Calculated properties

Calculations on K4HfTiO6 (Cm) with r2SCAN meta-GGA yield a mass density of 3.95 g/cc, a signed distance to the hull of all other phases (positive above) of 8 meV/atom and a cohesive energy E_c of 5.30 eV/atom.
Calculations on Pb5 Sn2 Sr1 (I4/mmm) with GGA-PBEsol yield a mass density of 9.60 g/cc and an electronic DOS g(E_F) of 0.46 per eV per atom.
With r²SCAN+rVV10, we obtain for H6 Mn2 Re1 (Fm-3m) a mass density of 7.22 g/cc, a cohesive energy E_c of 3.21 eV/atom and an electronic DOS g(E_F) of 0.152 per eV per atom.
Experiment gives Hf2AlC (P63/mmc) a density of 9.94 g/cm³ (theoretical density from lattice parameters). Calculations on Hf2AlC MAX phase (P63/mmc) with r2SCAN meta-GGA yield a mass density of 9.94 g/cc, a signed distance to the hull of all other phases (positive above) of 24 meV/atom, a cohesive energy E_c of 6.75 eV/atom and an electronic DOS g(E_F) of 0.27 per eV per atom.
With r2SCAN meta-GGA, we obtain for Ba3 S5 Ti1 (I4/mcm) a mass density of 4.10 g/cc, a signed distance to the hull of all other phases (positive above) of -6 meV/atom and a cohesive energy E_c of 5.04 eV/atom.
Calculations on P1 Pt1 Yb1 (P-6m2) with r2SCAN meta-GGA yield a mass density of 11.56 g/cc, a signed distance to the hull of all other phases (positive above) of 11 meV/atom, a cohesive energy E_c of 5.06 eV/atom and an electronic DOS g(E_F) of 1.04 per eV per atom.
Calculations on Cu1 F1 H1 O1 (Cc) with r²SCAN+rVV10 yield a mass density of 4.21 g/cc and a cohesive energy E_c of 3.82 eV/atom.
Calculations on Cd2 K1 Pd2 (I4/mmm) with r2SCAN meta-GGA yield a mass density of 6.79 g/cc, a signed distance to the hull of all other phases (positive above) of 185 meV/atom, a cohesive energy E_c of 2.42 eV/atom and an electronic DOS g(E_F) of 0.34 per eV per atom.
With r2SCAN meta-GGA, we obtain for S3 Ta1 Ti2 (P-6m2) a mass density of 6.90 g/cc, a cohesive energy E_c of 5.73 eV/atom and an electronic DOS g(E_F) of 0.499 per eV per atom.
Calculations on Li2CoRhS4 (C2/c) with r2SCAN meta-GGA yield a mass density of 4.21 g/cc, a signed distance to the hull of all other phases (positive above) of 3 meV/atom and a cohesive energy E_c of 4.07 eV/atom.
Calculations on Cl2 Ni9 O8 (R-3m) with r2SCAN meta-GGA yield a mass density of 6.05 g/cc, a signed distance to the hull of all other phases (positive above) of 68 meV/atom and a cohesive energy E_c of 4.62 eV/atom.
Calculations on Cs1 Te4 Tl1 Y2 (P63/mmc) with r²SCAN+rVV10 yield a mass density of 5.85 g/cc, a signed distance to the hull of all other phases (positive above) of 1 meV/atom and a cohesive energy E_c of 4.19 eV/atom.
Calculations on Ag1 Bi1 Cd1 Se3 (P3m1) with r2SCAN meta-GGA yield a mass density of 7.53 g/cc, a signed distance to the hull of all other phases (positive above) of 45 meV/atom and a cohesive energy E_c of 2.72 eV/atom.
Calculations on La4Ac2O6Te3 (I4/mmm) with r2SCAN meta-GGA yield a mass density of 7.10 g/cc, a signed distance to the hull of all other phases (positive above) of 4 meV/atom and a cohesive energy E_c of 6.40 eV/atom.
With r²SCAN+rVV10, we obtain for As2 K1 Li1 Pd1 (Cmcm) a mass density of 4.62 g/cc, a signed distance to the hull of all other phases (positive above) of 21 meV/atom and a cohesive energy E_c of 3.22 eV/atom.
Experimentally, VAl3 (I4/mmm) has a density of 3.685 g/cm³ (X-ray). Calculations on L12 VAl3 (Pm-3m) with r2SCAN meta-GGA yield a mass density of 3.63 g/cc, a signed distance to the hull of all other phases (positive above) of 131 meV/atom and a cohesive energy E_c of 4.07 eV/atom.
With r2SCAN meta-GGA, we obtain for EuMg2H6 (P4/mmm) a mass density of 3.10 g/cc, a signed distance to the hull of all other phases (positive above) of -4 meV/atom, a cohesive energy E_c of 2.60 eV/atom and an electronic DOS g(E_F) of 0.01 per eV per atom.
Calculations on Au1 Sc2 (I4/mmm) with DFT-LDA yield a mass density of 7.99 g/cc and an electronic DOS g(E_F) of 1.18 per eV per atom.
With r²SCAN+rVV10, we obtain for As1 Br1 Cd1 Hg1 (Pmma) a mass density of 6.38 g/cc, a signed distance to the hull of all other phases (positive above) of 27 meV/atom and a cohesive energy E_c of 2.07 eV/atom.
Calculations on Cr1 Mn2 N4 (Fd-3m) with r2SCAN meta-GGA yield a mass density of 5.32 g/cc, a cohesive energy E_c of 4.60 eV/atom and an electronic DOS g(E_F) of 0.308 per eV per atom.
As measured, Cs2O (R-3m) has a density of 4.65 g/cm³. Calculations on anti-CdCl2-type Cs2O with vdW-DF3-opt2 yield a mass density of 4.83 g/cc.
With r²SCAN+rVV10, we obtain for Br1 N1 Th1 (P4/nmm) a mass density of 8.52 g/cc, a signed distance to the hull of all other phases (positive above) of -339 meV/atom and a cohesive energy E_c of 6.48 eV/atom.
With r²SCAN+rVV10, we obtain for ordered Cs0.5K0.5IF2 (C2/c) a mass density of 4.11 g/cc, a signed distance to the hull of all other phases (positive above) of 23 meV/atom and a cohesive energy E_c of 3.05 eV/atom.
Calculations on Ac2 Fe1 Li1 O6 (Fm-3m) with r²SCAN+U yield a mass density of 8.58 g/cc and a signed distance to the hull of all other phases (positive above) of -65 meV/atom.
Calculations on Br6 Rb2 Si1 (Fm-3m) with r²SCAN+rVV10 yield a mass density of 4.13 g/cc, a signed distance to the hull of all other phases (positive above) of 26 meV/atom and a cohesive energy E_c of 3.06 eV/atom.
Calculations on Ba1 Ga1 Zn1 (P6/mmm) with r2SCAN meta-GGA yield a mass density of 5.25 g/cc, a signed distance to the hull of all other phases (positive above) of 33 meV/atom, a cohesive energy E_c of 2.50 eV/atom and an electronic DOS g(E_F) of 0.61 per eV per atom.
With r²SCAN+rVV10, we obtain for Bi2 La2 Pb2 Pt3 (P-4m2) a mass density of 11.69 g/cc, a signed distance to the hull of all other phases (positive above) of 41 meV/atom, a cohesive energy E_c of 5.03 eV/atom and an electronic DOS g(E_F) of 0.32 per eV per atom.
With r2SCAN meta-GGA, we obtain for B2 Be20 Re1 (Fd-3m) a mass density of 3.56 g/cc, a signed distance to the hull of all other phases (positive above) of 78 meV/atom, a cohesive energy E_c of 4.17 eV/atom and an electronic DOS g(E_F) of 0.17 per eV per atom.
Calculations on Be2 F5 Na1 (C2) with r²SCAN+rVV10 yield a mass density of 2.39 g/cc, a signed distance to the hull of all other phases (positive above) of 44 meV/atom and a cohesive energy E_c of 5.04 eV/atom.
Calculations on C15 HfCo2 (Fd-3m) with r2SCAN meta-GGA yield a mass density of 12.04 g/cc, a cohesive energy E_c of 5.55 eV/atom and an electronic DOS g(E_F) of 0.43 per eV per atom.
Calculations on In1 Na1 Sn1 Te4 (I-4) with r²SCAN+rVV10 yield a mass density of 4.86 g/cc, a signed distance to the hull of all other phases (positive above) of 35 meV/atom and a cohesive energy E_c of 2.93 eV/atom.
Calculations on Be2 H2 O12 S3 (P1) with GGA-PBE yield a mass density of 2.11 g/cc and a cohesive energy E_c of 4.63 eV/atom.